La2PtGa (P21/m) | r2SCAN meta-GGA | colour CIELAB (L*): 77 | colour CIELAB (a*): 1 | colour CIELAB (b*): 11 | colour CIELAB (C*): 11
Sr2Ir3AuGa4 (P-4m2) | r2SCAN meta-GGA | colour CIELAB (L*): 80 | colour CIELAB (a*): 3 | colour CIELAB (b*): 0.00 | colour CIELAB (C*): 3
ScNi8P2 (C2/m) | r2SCAN meta-GGA | colour CIELAB (L*): 81 | colour CIELAB (a*): 0.00 | colour CIELAB (b*): 5 | colour CIELAB (C*): 5
La3Ag4Zn4 (Immm) | r2SCAN meta-GGA | colour CIELAB (L*): 84 | colour CIELAB (a*): 0.00 | colour CIELAB (b*): 5 | colour CIELAB (C*): 5
ScV6Sn6 (P6/mmm) | r2SCAN meta-GGA | colour CIELAB (L*): 73 | colour CIELAB (a*): 1 | colour CIELAB (b*): 4 | colour CIELAB (C*): 4
Ho2Au2Sn (P42/mnm) | r2SCAN meta-GGA | colour CIELAB (L*): 82 | colour CIELAB (a*): -1 | colour CIELAB (b*): 3 | colour CIELAB (C*): 3
Ta5Ge (Cmmm) | r2SCAN meta-GGA | colour CIELAB (L*): 80 | colour CIELAB (a*): 1 | colour CIELAB (b*): 6 | colour CIELAB (C*): 6
Ca3Ag4Al2 (C2/m) | r2SCAN meta-GGA | colour CIELAB (L*): 87 | colour CIELAB (a*): -3 | colour CIELAB (b*): 0.00 | colour CIELAB (C*): 3
FeCu5Ga2 (P4/mmm) | r2SCAN meta-GGA | colour CIELAB (L*): 84 | colour CIELAB (a*): -2 | colour CIELAB (b*): 5 | colour CIELAB (C*): 6
MgNi2Ga2 (P-3m1) | r2SCAN meta-GGA | colour CIELAB (L*): 68 | colour CIELAB (a*): 14 | colour CIELAB (b*): -7 | colour CIELAB (C*): 15
Y2CoGa4Ge2 (I4/mmm) | r2SCAN meta-GGA | colour CIELAB (L*): 75 | colour CIELAB (a*): 2 | colour CIELAB (b*): -1 | colour CIELAB (C*): 2
RhIr2Ga8 (C2/m) | r2SCAN meta-GGA | colour CIELAB (L*): 76 | colour CIELAB (a*): 1 | colour CIELAB (b*): 1 | colour CIELAB (C*): 1
Y3Bi2Te (P-3m1) | r2SCAN+rVV10 | colour CIELAB (L*): 68 | colour CIELAB (a*): -3 | colour CIELAB (b*): 0.00 | colour CIELAB (C*): 3
CeIr3 (R-3m) | r2SCAN meta-GGA | colour CIELAB (L*): 84 | colour CIELAB (a*): 1 | colour CIELAB (b*): 4 | colour CIELAB (C*): 4
Hf3Pd12Au (P4/mmm) | r2SCAN meta-GGA | colour CIELAB (L*): 82 | colour CIELAB (a*): -4 | colour CIELAB (b*): -1 | colour CIELAB (C*): 4
Au2AgIn (Fm-3m) | r2SCAN meta-GGA | colour CIELAB (L*): 86 | colour CIELAB (a*): 2 | colour CIELAB (b*): -4 | colour CIELAB (C*): 5
Li8Pr7Ge10 (Cmmm) | r2SCAN meta-GGA | colour CIELAB (L*): 74 | colour CIELAB (a*): 0.00 | colour CIELAB (b*): 1 | colour CIELAB (C*): 1
Zr3Nb2Sn3 (P63/mcm) | r2SCAN meta-GGA | colour CIELAB (L*): 77 | colour CIELAB (a*): 2 | colour CIELAB (b*): 7 | colour CIELAB (C*): 7
Ca4RhPt (C2/c) | r2SCAN meta-GGA | colour CIELAB (L*): 77 | colour CIELAB (a*): 0.00 | colour CIELAB (b*): 9 | colour CIELAB (C*): 9
VRuGe (P-3m1) | r2SCAN meta-GGA | colour CIELAB (L*): 78 | colour CIELAB (a*): 2 | colour CIELAB (b*): -2 | colour CIELAB (C*): 2
MgIrPtZn (F-43m) | r2SCAN meta-GGA | colour CIELAB (L*): 82 | colour CIELAB (a*): 0.00 | colour CIELAB (b*): 3 | colour CIELAB (C*): 3
WPd12Al3 (P4/mmm) | r2SCAN meta-GGA | colour CIELAB (L*): 83 | colour CIELAB (a*): 3 | colour CIELAB (b*): 1 | colour CIELAB (C*): 3
CsRbAu2Hg2 (P-3m1) | r2SCAN meta-GGA | colour CIELAB (L*): 61 | colour CIELAB (a*): -7 | colour CIELAB (b*): -12 | colour CIELAB (C*): 14
Y8C3NS4 (R-3m) | r2SCAN meta-GGA | colour CIELAB (L*): 60 | colour CIELAB (a*): -1 | colour CIELAB (b*): 2 | colour CIELAB (C*): 2
HfAg3Zn12 (P4/mmm) | r2SCAN meta-GGA | colour CIELAB (L*): 87 | colour CIELAB (a*): -1 | colour CIELAB (b*): -1 | colour CIELAB (C*): 1
MnCu4 (I4/m) | r2SCAN meta-GGA | colour CIELAB (L*): 79 | colour CIELAB (a*): 0.00 | colour CIELAB (b*): 1 | colour CIELAB (C*): 1
Ca2Rh4InAs3 (P-4m2) | r2SCAN meta-GGA | colour CIELAB (L*): 78 | colour CIELAB (a*): 0.00 | colour CIELAB (b*): 9 | colour CIELAB (C*): 9
CaSn2Sb (P4/mmm) | r2SCAN+rVV10 | colour CIELAB (L*): 91 | colour CIELAB (a*): 0.00 | colour CIELAB (b*): 3 | colour CIELAB (C*): 3
V4SnSiC2 (P-6m2) | r2SCAN meta-GGA | colour CIELAB (L*): 76 | colour CIELAB (a*): 1 | colour CIELAB (b*): 6 | colour CIELAB (C*): 6
CaCoGa5 (P4/mmm) | r2SCAN meta-GGA | colour CIELAB (L*): 83 | colour CIELAB (a*): -4 | colour CIELAB (b*): -3 | colour CIELAB (C*): 5
Ca2NiIrZn (Imm2) | r2SCAN meta-GGA | colour CIELAB (L*): 74 | colour CIELAB (a*): 2 | colour CIELAB (b*): 1 | colour CIELAB (C*): 2
Zn2Ga (Fd-3m) | r2SCAN meta-GGA | colour CIELAB (L*): 96 | colour CIELAB (a*): 0.00 | colour CIELAB (b*): 1 | colour CIELAB (C*): 1